Simulation summary

## BaCo(CO3)2 in P-1, triclinic
r2SCAN+U results
stiffness matrix element C44: 20.1 GPa
stiffness matrix element C55: 19.7 GPa
stiffness matrix element C66: 51.0 GPa
stiffness matrix element C14: -15.2 GPa
stiffness matrix element C15: 8.0 GPa
stiffness matrix element C16: 2.2 GPa

## Y4Bi2SbAs in P2/m, monoclinic
r2SCAN+rVV10 results
stiffness matrix element C11: 119 GPa
stiffness matrix element C12: 33.9 GPa
stiffness matrix element C13: 47.3 GPa
stiffness matrix element C22: 118 GPa
stiffness matrix element C23: 47.4 GPa
stiffness matrix element C33: 106 GPa

## Zr8Bi2S in C2/m
DFT-r2SCAN results
stiffness matrix element C46: 3.1 GPa

## MgVF5 in C2/c, monoclinic
r2SCAN+U results
remark: elastically unstable
stiffness matrix element C11: 210 GPa
stiffness matrix element C12: 23.3 GPa
stiffness matrix element C13: 62.3 GPa
stiffness matrix element C22: 191 GPa
stiffness matrix element C23: 55.0 GPa
stiffness matrix element C33: 131 GPa

## Y3CuO6 in P-1, triclinic
DFT-r2SCAN results
stiffness matrix element C11: 241 GPa
stiffness matrix element C12: 101 GPa
stiffness matrix element C13: 124 GPa
stiffness matrix element C22: 348 GPa
stiffness matrix element C23: 78.1 GPa
stiffness matrix element C33: 202 GPa

## Au2(Se6)(AsF6)2 in P-1, triclinic
r2SCAN+rVV10 results
stiffness matrix element C11: 34.3 GPa
stiffness matrix element C12: 17.6 GPa
stiffness matrix element C13: 23.3 GPa
stiffness matrix element C22: 80.7 GPa
stiffness matrix element C23: 22.5 GPa
stiffness matrix element C33: 41.8 GPa

## SrLaZn4 in Imm2
DFT-r2SCAN results
stiffness matrix element C11: 102 GPa
stiffness matrix element C12: 26.6 GPa
stiffness matrix element C13: 40.6 GPa
stiffness matrix element C22: 56.9 GPa
stiffness matrix element C23: 21.8 GPa
stiffness matrix element C33: 60.3 GPa

## Mg5Zr7 in Cm
DFT-r2SCAN results
stiffness matrix element C44: 26.8 GPa
stiffness matrix element C55: 26.9 GPa
stiffness matrix element C66: 30.7 GPa
stiffness matrix element C15: -9.0 GPa
stiffness matrix element C25: 8.3 GPa
stiffness matrix element C35: -0.4 GPa

## Sc3Zn2Al in P4/mmm
DFT-r2SCAN results
stiffness matrix element C11: 114 GPa
stiffness matrix element C12: 62.8 GPa
stiffness matrix element C13: 70.5 GPa
stiffness matrix element C33: 105 GPa
stiffness matrix element C44: 83.8 GPa
stiffness matrix element C66: 81.7 GPa

## Na3MoO4Cl in P4/nmm
DFT-r2SCAN results
stiffness matrix element C11: 78.1 GPa
stiffness matrix element C12: 20.7 GPa
stiffness matrix element C13: 22.2 GPa
stiffness matrix element C33: 69.7 GPa
stiffness matrix element C44: 21.0 GPa
stiffness matrix element C66: 23.8 GPa

## Sr2HgO2Br2 in C2/m
DFT-r2SCAN results
stiffness matrix element C46: 1.2 GPa

## Ta5W in C2/m, monoclinic
DFT-r2SCAN results
stiffness matrix element C11: 314 GPa
stiffness matrix element C12: 174 GPa
stiffness matrix element C13: 162 GPa
stiffness matrix element C22: 320 GPa
stiffness matrix element C23: 164 GPa
stiffness matrix element C33: 314 GPa

## La5P4Se in Immm
r2SCAN+rVV10 results
stiffness matrix element C11: 138 GPa
stiffness matrix element C12: 27.0 GPa
stiffness matrix element C13: 70.2 GPa
stiffness matrix element C22: 182 GPa
stiffness matrix element C23: 27.3 GPa
stiffness matrix element C33: 136 GPa

## Mg2CrTa2O8 in P-1, triclinic
r2SCAN+U results
stiffness matrix element C45: 4.2 GPa
stiffness matrix element C46: 3.0 GPa
stiffness matrix element C56: -1.2 GPa

## TaPd2Cu2 in C2/m, monoclinic
DFT-r2SCAN results
stiffness matrix element C44: 112 GPa
stiffness matrix element C55: 59.3 GPa
stiffness matrix element C66: 114 GPa
stiffness matrix element C15: 8.1 GPa
stiffness matrix element C25: -0.5 GPa
stiffness matrix element C35: -26.3 GPa

## GeNb3(PO4)6 in R3, rhombohedral
DFT-r2SCAN results
stiffness matrix element C15: -1.9 GPa